Calculated properties

When Ca3CdN (Pm-3m) is calculated with r2SCAN, the net moment is 0.0 μB per atom. When Hf2NiAg3 (P4mm) is calculated with HSE06, the net moment is 0.1 μB per atom. When a (010) surface slab of Y3Au2Zn3 (about 10 Å thick, orientation given in the ordered crystal's axes, with gadolinium in place of the outermost yttrium) is calculated with HSE06, the net moment is 1.0 μB per atom. When double perovskite Sr2ScTaO6 (#14) is calculated with r2SCAN, the net moment is 0.0 μB per atom.